Computed values

Calculations on trigonal Cs₃As₂Cl₉ (space group #164) with r2SCAN+rVV10 yield a unit cell volume (Z = 1) of 412.6 Å³ and a volume per atom of 29.47 Å³.
Calculations on hexagonal K₂WF₆ (space group #189) with GGA-PBEsol yield a unit cell volume (9 atoms) of 121.0 Å³ and a volume per atom of 13.44 Å³.
With r²SCAN, we obtain for tetragonal LuMnRuSi₂ (space group #119) a unit cell volume of 157.8 Å³ and a number of atoms in the cell of 10.
With SevenNet-0 (machine-learned potential), we obtain for WCr3N4 (space group P-6m2) a unit cell volume (Z = 1) of 72.04 Å³.
Calculations on trigonal Pd₄Au₃Ag₂In₃ (space group #164) with r²SCAN yield a unit cell volume of 207.6 Å³, a number of atoms in the cell of 12 and a volume per atom of 17.30 Å³.
With GGA-PBEsol, we obtain for Sr2LaRuO6 (space group P-1) a unit cell volume of 144.9 Å³ and a number of formula units Z of 1.
With r2SCAN+rVV10, we obtain for monoclinic SnN₂I₂ (space group #12) a unit cell volume (Z = 2) of 342.3 Å³ and a volume per atom of 34.23 Å³.
With PET-OMAD-S (machine-learned potential), we obtain for cubic Cs₂CuInCl₆ (space group #225) a unit cell volume (Z = 4) of 1027 Å³.
With MACE-MPA-0+D3(BJ) (machine-learned potential), we obtain for Hg2GeTe4 (space group I-4) a unit cell volume (14 atoms) of 451.3 Å³ and a volume per atom of 32.23 Å³.
With HSE, we obtain for orthorhombic LiCdGaTe₃ (space group #20) a unit cell volume of 761.8 Å³ and a number of atoms in the cell of 24.
Calculations on cubic Cu₃Ni₂Re₂O₁₂ (space group #201) with r2SCAN+U yield a unit cell volume (38 atoms) of 401.3 Å³.
With r²SCAN, we obtain for Zr4PtSi (space group P4/mcc) a unit cell volume of 239.1 Å³ and a number of formula units Z of 2.